{"compound": "NiSn₂F₆", "space_group": "P3̄, No. 147", "system": "sheet, 1-layer-thick film", "method": "HSE06", "theoretical band gap Eg [eV]": 4.91}
{"compound": "VTa₂Se₂S₄", "space_group": "Cm, No. 8", "method": "r2SCAN+rVV10", "average Ta Bader charge [e]": 1.88, "average V Bader charge [e]": 1.38, "average Se Bader charge [e]": -0.73, "average S Bader charge [e]": -0.92}
{"compound": "ZnGeO₃", "space_group": "Pnma, No. 62", "method": "r2SCAN", "average Zn Bader charge [e]": 1.38, "average Ge Bader charge [e]": 2.56, "average O Bader charge [e]": -1.31}
{"compound": "ZrBaO₃(010) slab", "space_group": "Imma, No. 74", "system": "top layer BaO, then ZrO₂, from the bulk band edges", "method": "HSE06", "surface IP [eV]": 4.66}